Computed values

1. monoclinic Nb-Fe-Ru compound Nb9Fe2Ru [#12]: r2SCAN minimum optical phonon frequency ω_min at the Γ point (imaginary modes negative) 102.6 cm-1
2. monoclinic InGaSb2Se2Te4 [#6]: r2SCAN+D3(BJ) minimum optical phonon frequency ω_min at the Γ point (imaginary modes negative) 20.08 cm-1
3. cubic Zr-Fe-Rh-Ga compound ZrFeRhGa [#216], +1.5% (001) biaxial strain, out-of-plane dimension fixed: r2SCAN minimum optical phonon frequency ω_min at the Γ point (imaginary modes negative) 175.7 cm-1
4. trigonal HfSn3SSe7 [#156]: rVV10 minimum optical phonon frequency ω_min at the Γ point (imaginary modes negative) 14.82 cm-1
5. tetragonal Hg2SnSiP4 [#82]: vdW-DF-C09 minimum optical phonon frequency ω_min at the Γ point (imaginary modes negative) 39.10 cm-1
6. triclinic CsAuSe2O8 [#2]: r2SCAN minimum optical phonon frequency ω_min at the Γ point (imaginary modes negative) 43.57 cm-1, average ε_∞ 3.183, directionally averaged long-wavelength refractive index 1.784
7. SnSi5 [P3m1]: r2SCAN minimum optical phonon frequency ω_min at the Γ point (imaginary modes negative) 72.20 cm-1, directionally averaged lattice thermal conductivity κ_L at 300 K 49.29 W/m-K, phonon thermal conductivity κ_ph in the plane normal to c at 300 K 59.80 W/m-K, lattice thermal conductivity in the c direction at 300 K 28.27 W/m-K, κ_l,avg (300 K, no isotope scattering) 55.28 W/m-K
8. tetragonal LaRh2B2O [#139], +3% shear, axes [110] and [001]: r2SCAN minimum optical phonon frequency ω_min at the Γ point (imaginary modes negative) 112.8 cm-1
9. KBeSb [P-6m2]: PET-OMAD-S (machine-learned potential) minimum optical phonon frequency ω_min at the Γ point (imaginary modes negative) 93.94 cm-1
10. orthorhombic C10H6N4O4 [#69], pressurized to 0.5 GPa: rVV10 minimum optical phonon frequency ω_min at the Γ point (imaginary modes negative) 84.36 cm-1
11. rhombohedral cadmium mercury zinc telluride (CdHg2Zn2Te5) [#160]: PET-OMAD-S (machine-learned potential) minimum optical phonon frequency ω_min at the Γ point (imaginary modes negative) 14.83 cm-1
12. CuIn2PSe2 [I-4m2], at 2 GPa: PET-OMAD-S (machine-learned potential) minimum optical phonon frequency ω_min at the Γ point (imaginary modes negative) 46.96 cm-1
13. monoclinic SrTa2O6 (strontium metatantalate) [#12], +1.2% shear, axes [100] and [010]: r2SCAN minimum optical phonon frequency ω_min at the Γ point (imaginary modes negative) 105.7 cm-1, average ε_∞ 3.613, directionally averaged long-wavelength refractive index 1.901
14. Sr3Bi2Se6 [R-3m], -1% uniaxial strain along [1-100]: MACE-MPA-0+D3(BJ) (machine-learned potential) minimum optical phonon frequency ω_min at the Γ point (imaginary modes negative) 26.55 cm-1
15. orthorhombic W-Cu compound WCu5 [#65]: PBEsol minimum optical phonon frequency ω_min at the Γ point (imaginary modes negative) 122.1 cm-1
16. monoclinic MgSnO3 (magnesium metastannate) [#11], +1.5% isotropic strain within the (001) plane: r2SCAN+D3(BJ) minimum optical phonon frequency ω_min at the Γ point (imaginary modes negative) 91.80 cm-1